{"compound": "InAgAu2Pd", "space_group": "P3m1", "method": "DFT-r2SCAN", "conventional cell volume [Å³]": 97.89, "number of atoms in the cell": 5, "volume per atom [Å³]": 19.58}
{"compound": "HfV2CN2", "space_group": "P3m1", "method": "MACE-MPA-0 (machine-learned potential)", "conventional cell volume (Z = 1) [Å³]": 58.99, "volume per atom [Å³]": 9.832}
{"compound": "NbNS", "space_group": "Pmmn", "method": "r2SCAN+D3", "cell volume V [Å³]": 103.1, "number of formula units Z": 2}
{"compound": "N2S3O2", "space_group": "C2/c", "method": "rVV10", "unit cell volume [Å³]": 473.7, "number of atoms in the cell": 28, "volume per atom [Å³]": 16.92}
{"compound": "Sr4RhI3", "space_group": "P2/c", "method": "r2SCAN+rVV10", "unit cell volume [Å³]": 601.8, "number of atoms in the cell": 16, "volume per atom [Å³]": 37.61}
{"compound": "stannite ZnAg2SiS4", "method": "r2SCAN+rVV10", "unit cell volume [Å³]": 327.4, "number of atoms in the cell": 16}
{"compound": "AuPd", "space_group": "R-3m", "method": "MACE-MPA-0 (machine-learned potential)", "unit cell volume (hexagonal axes) [Å³]": 99.97, "number of atoms in the cell": 6, "volume per atom [Å³]": 16.66}
{"compound": "PdCaGe", "space_group": "Pnma", "method": "DFT-r2SCAN", "conventional cell volume (Z = 4) [Å³]": 237.7}
{"compound": "ZrCe2Sr3N6", "space_group": "C2/m", "method": "DFT-r2SCAN", "volume of the conventional unit cell [Å³]": 389.5, "number of formula units Z": 2, "volume per atom [Å³]": 16.23}
{"compound": "Ni8Sc3La", "space_group": "P3m1", "method": "DFT-r2SCAN", "conventional cell volume (Z = 1) [Å³]": 170.3}
{"compound": "barium plumbate (BaPbO3)", "space_group": "Imma", "method": "DFT-PBE", "unit cell volume (20 atoms) [Å³]": 328.6}
{"compound": "Zn2SO", "space_group": "Pm", "method": "DFT-HSE06", "volume of the conventional unit cell (12 atoms) [Å³]": 186.1}
{"compound": "K2GeSeTe", "space_group": "P21/m", "method": "DFT-PBEsol", "unit cell volume (10 atoms) [Å³]": 350.9, "volume per atom [Å³]": 35.09}
{"compound": "TiGe", "space_group": "F-43m", "method": "DFT-PBEsol", "unit cell volume (Z = 4) [Å³]": 191.2}
{"compound": "SnZn3Mg3O8", "space_group": "C2/m", "method": "DFT-PBEsol", "unit cell volume (30 atoms) [Å³]": 315.9, "volume per atom [Å³]": 10.53}
{"compound": "MoRb3O3F3", "space_group": "R3", "method": "DFT-r2SCAN", "volume of the conventional unit cell (hexagonal axes, Z = 3) [Å³]": 569.3}